We ran r2SCAN+U on Ba3Fe2GaO9 (P-3m1) and found that its convex hull distance ΔE_hull is 94 meV per atom, its DOS(EF) is 0.32 per eV per atom, its bare electronic specific heat coefficient γ is 11.2 mJ/(mol K²) and its mass density is 6.57 g/cm³.
We ran r2SCAN on Sr3TiIrO7 (I4mm) and found that its convex hull distance ΔE_hull is 22 meV per atom, its energy of cohesion is 5.79 eV/atom, its DOS(EF) is 0.16 per eV per atom, its bare electronic specific heat coefficient γ is 4.4 mJ/(mol K²), its mass density is 6.51 g/cm³ and its formation energy with SOC is -2.717 eV/atom.
When Mg2RuAl3 (P6_3/mmc) is calculated with r2SCAN, the convex hull distance ΔE_hull is 83 meV per atom, the energy of cohesion is 3.73 eV/atom, the DOS(EF) is 0.58 per eV per atom, the bare electronic specific heat coefficient γ is 8.22 mJ/(mol K²) and the mass density is 3.82 g/cm³.
We ran r2SCAN on FeRh3Ir12 (P4/mmm) and found that its convex hull distance ΔE_hull is 20 meV per atom, its energy of cohesion is 6.68 eV/atom, its DOS(EF) is 0.90 per eV per atom, its bare electronic specific heat coefficient γ is 33.9 mJ/(mol K²), its mass density is 19.8 g/cm³ and its formation energy with SOC is -0.042 eV/atom.
When Cr3RhP4 (Pm) is calculated with r2SCAN, the convex hull distance ΔE_hull is 46 meV per atom, the energy of cohesion is 4.26 eV/atom, the DOS(EF) is 0.48 per eV per atom, the bare electronic specific heat coefficient γ is 9.12 mJ/(mol K²) and the mass density is 5.79 g/cm³.
When In8Ga3Bi2 (C2/m) is calculated with r2SCAN, the convex hull distance ΔE_hull is 88 meV per atom, the energy of cohesion is 2.42 eV/atom, the DOS(EF) is 0.42 per eV per atom, the bare electronic specific heat coefficient γ is 12.7 mJ/(mol K²), the mass density is 7.51 g/cm³ and the formation energy with SOC is 0.061 eV/atom.
When Sr2Pd3Ge4Si (P-4m2) is calculated with r2SCAN, the convex hull distance ΔE_hull is 79 meV per atom, the energy of cohesion is 4.19 eV/atom, the DOS(EF) is 0.38 per eV per atom, the bare electronic specific heat coefficient γ is 9.0 mJ/(mol K²) and the mass density is 6.83 g/cm³.
When Pt3CuZn6 (P21/m) is calculated with r2SCAN, the convex hull distance ΔE_hull is 52 meV per atom, the energy of cohesion is 3.39 eV/atom, the DOS(EF) is 0.27 per eV per atom, the bare electronic specific heat coefficient γ is 6.5 mJ/(mol K²), the mass density is 12.49 g/cm³ and the formation energy with SOC is -0.395 eV/atom.